First-principles data

r2SCAN gives tetragonal cobalt distannide (I4/mcm) a volume of the conventional unit cell (12 atoms) of 217.8 Å³ and a volume per atom of 18.15 Å³.
r²SCAN+rVV10 gives tetragonal LNO327 (I4/mmm) a volume of the conventional unit cell of 296.0 Å³, a number of formula units Z of 2 and a volume per atom of 12.33 Å³.
PBEsol predicts that orthorhombic V2Nb2CN3 (Amm2) has a volume of the conventional unit cell (16 atoms) of 155.0 Å³.
r²SCAN+rVV10 gives rhombohedral cesium tribromogermanate a volume of the conventional unit cell (hexagonal axes, Z = 3) of 522.6 Å³ and a volume per atom of 34.84 Å³.
r2SCAN predicts that trigonal ScAsS (P3m1) has a volume of the conventional unit cell (15 atoms) of 315.8 Å³.
PET-MAD-S 1.6 (machine-learned potential) gives orthorhombic indium monoiodide (Cmcm) a volume of the conventional unit cell of 297.4 Å³ and a number of atoms in the cell of 8.
SevenNet-0 (machine-learned potential) gives trigonal MgGe3Zn2O6 (P3m1) a volume of the conventional unit cell of 172.8 Å³ and a number of atoms in the cell of 12.
r²SCAN+rVV10 gives rhombohedral V4WC4O (R-3m) a volume of the conventional unit cell (hexagonal axes) of 278.4 Å³ and a number of formula units Z of 3.
r²SCAN+rVV10 predicts that monoclinic Hg3Sb2As4 (C2/c) has a volume of the conventional unit cell of 934.6 Å³ and a number of atoms in the cell of 36.
PBEsol predicts that rhombohedral Ru2CoPdSi8 (R3m) has a volume of the conventional unit cell (hexagonal axes, Z = 3) of 518.0 Å³.
PBEsol gives hexagonal Sc2RhGa3 (P63/mmc) a volume of the conventional unit cell (Z = 2) of 196.0 Å³ and a volume per atom of 16.33 Å³.
rigid-ion Morse (force field) gives tialite (dialuminium titanium pentaoxide) (remark: doubtful: it relaxed to a cell whose proportions differ from the given one's by over 8%) a volume of the conventional unit cell of 327.2 Å³ and a number of atoms in the cell of 32.